First-principles data

## Ni2ScAsO6 (R3)
r2SCAN+U results
Curie temperature: 16 K
mean field temperature: 42 K
Curie Weiss temperature: -45 K

## CrO₂ (No. 62)
r2SCAN meta-GGA results
Curie temperature: 797 K
mean field temperature: 1100 K
Curie Weiss temperature: 1100 K
magnon bandwidth: 435 meV
expt.: CrO2 (P42/mnm): Curie temperature 395 K